Simulation summary

Crystal & Symmetry & Method & Result \\
\hline
Hf$_{16}$Ni$_{31}$HgAl$_{16}$ & I$\bar{4}$m2, no. 119 & LDA & unit-cell volume 1716 Å³; number of formula units Z 2; volume per atom 13.41 Å³ \\
Pt$_{12}$ZnSb$_3$ & P4/mmm, no. 123 & r2SCAN & unit cell volume 259.0 Å³; number of atoms in the cell 16 \\
high quartz (SiO$_2$) & - & PBEsol & volume of the conventional unit cell 126.2 Å³; number of atoms in the cell 9 \\
orthorhombic BaSi2 & Pnma & PET-OMAD-S+D3(BJ) (machine-learned potential) & conventional cell volume (24 atoms) 630.5 Å³ \\
BiSb & R3m & PBEsol & unit cell volume (hexagonal axes, Z = 3) 193.4 Å³; volume per atom 32.23 Å³ \\
K$_2$NiCl$_4$ & I4/mmm, no. 139 & MACE-MPA-0 (machine-learned potential) & unit-cell volume (Z = 2) 361.7 Å³ \\
SnSi$_3$ & R3m, no. 160 & GFN1-xTB (tight binding) & volume of the conventional unit cell (hexagonal axes) 289.5 Å³; number of formula units Z 3 \\
Pb$_5$Se$_4$Te & I4/mmm, no. 139 & PET-MAD-S 1.6 (machine-learned potential) & volume of the unit cell 615.1 Å³; number of atoms in the cell 20 \\
NbZr$_5$N$_6$ & P4/mmm, no. 123 & PBEsol & unit cell volume 138.9 Å³; number of atoms in the cell 12; volume per atom 11.57 Å³ \\
Rb3ZnH5 & I4/mcm & r2SCAN & conventional cell volume 712.8 Å³; number of atoms in the cell 36 \\
CdZn$_2$Se$_3$ & Imm2, no. 44 & LDA & cell volume V (12 atoms) 282.7 Å³; volume per atom 23.56 Å³ \\
W$_3$ZrS$_4$Te$_4$ & P3m1, no. 156 & PBE+D3(BJ) & cell volume (Z = 1) 254.9 Å³; volume per atom 21.24 Å³ \\